Simulation summary

At the r2SCAN+U, with Eu³⁺ and U = 5 eV level, Eu₂TiO₅ (space group P2₁/m, no. 11) (U: 5, valence: 3) shows a highest filled 4f level in r2SCAN+U of -3.2 eV and an energy position of the first unoccupied 4f state from r²SCAN+U of 2.6 eV.